DFT results

At the DFT (PBEsol) level, Na3K3AsP2H3 [R3, #146] shows a volume of the conventional unit cell (hexagonal axes, 36 atoms) of 823.5 Å³ and a volume per atom of 22.87 Å³. According to DFT (r2SCAN), Mg2Zr2C [R-3m] has a conventional cell volume (hexagonal axes) of 298.4 Å³ and a number of formula units Z of 3. According to DFT (PBE), ZnAl [P4/mmm, #123] has a unit cell volume of 32.88 Å³ and a number of atoms in the cell of 2. According to SevenNet-l3i5 (machine-learned potential), Hf2InCsO6 [P4/mmm, #123] has a unit cell volume of 143.4 Å³ and a number of atoms in the cell of 10. According to DFT (PBEsol), Al6AsPS4 [C2/m] has a cell volume of 403.2 Å³ and a number of formula units Z of 2. At the DFT (PBEsol) level, Pt4YLaGe4 [P4mm, #99] shows a unit-cell volume of 186.1 Å³, a number of formula units Z of 1 and a volume per atom of 18.61 Å³. At the DFT (r2SCAN) level, ZrY2O5 [P-1, #2] shows a volume of the conventional unit cell of 437.4 Å³, a number of atoms in the cell of 32 and a volume per atom of 13.67 Å³. According to DFT (PBEsol), Cu3FeSi6N6 [P-31m, #162] has a volume of the conventional unit cell (16 atoms) of 300.3 Å³. At the DFT (r2SCAN) level, CoYBC [P4/nmm, #129] shows a volume of the unit cell (8 atoms) of 96.96 Å³. At the PET-OMAD-S (machine-learned potential) level, Pd2SrSi2 [I4/mmm, #139] shows a unit cell volume (10 atoms) of 180.6 Å³. At the PET-MAD-S 1.6 (machine-learned potential) level, Ge2Sn7C3 [Cm, #8] shows a volume of the unit cell (24 atoms) of 530.5 Å³. At the r2SCAN+U level, MnFe2GeO6 [R3] shows a volume of the conventional unit cell (hexagonal axes) of 304.5 Å³, a number of atoms in the cell of 30 and a volume per atom of 10.15 Å³. At the PET-OMat-S (machine-learned potential) level, ordered Cd0.5Hg0.5S [Pmc2_1, #26] shows a cell volume (8 atoms) of 212.7 Å³. At the vdW-DF-cx level, cubic spinel zinc thioaluminate shows a unit-cell volume of 1018 Å³ and a number of atoms in the cell of 56. According to MEAM (force field), hcp iridium [P6_3/mmc, #194] has a cell volume V (2 atoms) of 28.33 Å³ and a volume per atom of 14.17 Å³. According to r2SCAN+rVV10, Ni3BaP [I4mm, #107] has a volume of the unit cell (Z = 2) of 160.0 Å³. At the r2SCAN+rVV10 level, double perovskite WNiCa2O6 shows a unit cell volume of 226.0 Å³ and a number of formula units Z of 2. According to DFT (r2SCAN), V9NiO15 [P-1, #2] has a unit-cell volume of 494.5 Å³, a number of formula units Z of 2 and a volume per atom of 9.890 Å³. At the DFT (PBEsol) level, Si7C [P-43m, #215] shows a conventional cell volume of 139.4 Å³, a number of formula units Z of 1 and a volume per atom of 17.42 Å³. According to r2SCAN+rVV10, SnZnO2 [Pca2_1, #29] has a cell volume of 252.5 Å³ and a number of formula units Z of 4. At the DFT (r2SCAN) level, RhFe2Mn [F-43m, #216] shows a unit-cell volume of 211.0 Å³ and a number of atoms in the cell of 16. At the DFT (r2SCAN) level, Zn3Pt2NiZr3 [P-62m, #189] shows a unit cell volume (Z = 1) of 151.0 Å³. According to r2SCAN+U+rVV10, VF3 (vanadium(III) fluoride) [R-3c, #167] has a unit cell volume (hexagonal axes) of 287.0 Å³, a number of atoms in the cell of 24 and a volume per atom of 11.96 Å³. According to r2SCAN+SOC, GaPtGe [F-43m, #216] has a volume of the unit cell (12 atoms) of 211.7 Å³. According to DFT (r2SCAN), LiPmSe2 [R-3m] has a volume of the unit cell (hexagonal axes) of 294.8 Å³ and a number of atoms in the cell of 12. According to PET-OMat-S (machine-learned potential), MnMo2Ti [F-43m, #216] has a volume of the conventional unit cell (Z = 4) of 231.4 Å³ and a volume per atom of 14.46 Å³. According to DFT (r2SCAN), tetragonal sodium alanate has a unit cell volume (Z = 4) of 271.7 Å³. At the rVV10 level, HgHBr [P1, #1] shows a cell volume (Z = 2) of 154.5 Å³. At the DFT (r2SCAN) level, AlBi2ScO6 [P2_1/c, #14] shows a unit cell volume (Z = 2) of 238.5 Å³ and a volume per atom of 11.92 Å³. According to DFT (r2SCAN), Cu3AsTe3Se [R3m, #160] has a volume of the unit cell (hexagonal axes) of 606.2 Å³ and a number of atoms in the cell of 24. At the DFT (PBEsol) level, Fe2La3O7 [I4/mmm, #139] (remark: doubtful) shows a unit-cell volume (24 atoms) of 290.6 Å³. According to DFT (r2SCAN), KB3S5 [C2] has a cell volume V (Z = 2) of 379.6 Å³.